crystal & space group & functional & result \\
\hline
Y6Bi2Se5S7 & Pm & r²SCAN+D4 & unit-cell volume 558.2 Å³; number of atoms in the cell 20 \\
Rb2Mn4AuAs3 & P4/mmm & r²SCAN+rVV10 & volume of the unit cell 245.0 Å³; number of atoms in the cell 10 \\
Al7Ag2Ca3 & R-3m, rhombohedral & PET-OMAD-S (machine-learned potential) & unit-cell volume (hexagonal axes, Z = 3) 714.6 Å³ \\
Hf4C2SiGe & P-6m2, hexagonal & r²SCAN & unit-cell volume (8 atoms) 125.1 Å³ \\
cubic perovskite TiMgO3 & - & rigid-ion Morse (force field) & volume of the conventional unit cell (Z = 1) 55.34 Å³ \\
Ti2ThLa2Cs2O10 & I4/mmm, tetragonal & r²SCAN & conventional cell volume (Z = 2) 550.5 Å³ \\
Nb2Mg4O9 & P-3c1, trigonal & MACE-MPA-0 (machine-learned potential) & conventional cell volume (30 atoms) 338.5 Å³ \\
chalcopyrite AlAgTe2 & - & MACE-MPA-0 (machine-learned potential) & unit cell volume (16 atoms) 506.9 Å³ \\
Sn2NiLi & R3m, rhombohedral & r²SCAN & unit-cell volume (hexagonal axes) 234.7 Å³; number of formula units Z 3 \\
Al2SeS2 & Cc, monoclinic & PET-MAD-S 1.6 (machine-learned potential) & volume of the unit cell (Z = 4) 461.4 Å³ \\
LuNbB4 & P6/mmm & r²SCAN & unit-cell volume 59.88 Å³; number of atoms in the cell 6 \\
TiZr2Pb3O9 & P3m1, trigonal & HSE & unit cell volume 207.4 Å³; number of formula units Z 1 \\
InRu6Y12 & Im-3, cubic & r²SCAN & cell volume V 961.4 Å³; number of atoms in the cell 38; volume per atom 25.30 Å³ \\
GaZnPdBa & Cm, monoclinic & HSE & conventional cell volume 200.8 Å³; number of atoms in the cell 8 \\
Mo3ReO12 & Im-3m, cubic & PET-OMat-S (machine-learned potential) & cell volume V 443.6 Å³; number of formula units Z 2; volume per atom 13.86 Å³ \\
LuOBr & R-3m, rhombohedral & r²SCAN+rVV10 & cell volume (hexagonal axes, Z = 6) 353.5 Å³ \\
melilite-type ZnBa2Ge2O7 & - & r²SCAN & conventional cell volume (24 atoms) 390.0 Å³ \\
Ca2Cu15Zn2 & R-3m & r²SCAN & conventional cell volume (hexagonal axes) 783.8 Å³; number of formula units Z 3 \\
Sn2Ca2SrBa & Pmn21, orthorhombic & r²SCAN & unit cell volume 439.2 Å³; number of formula units Z 2 \\
TiNi4Si3 & R3, rhombohedral & r²SCAN & unit cell volume (hexagonal axes, 24 atoms) 282.3 Å³ \\
Ti2Ni2Al & P4/mbm & r²SCAN & unit cell volume 137.8 Å³; number of atoms in the cell 10; volume per atom 13.78 Å³ \\
CaHg2Cd2S5 & Imm2 & PET-OMAD-S (machine-learned potential) & unit-cell volume (Z = 2) 519.0 Å³ \\
LiV3O8 & P21/m & rVV10 & unit-cell volume 273.6 Å³; number of formula units Z 2 \\
Ca2MgSe3 & Immm & HSE & unit-cell volume (12 atoms) 291.8 Å³ \\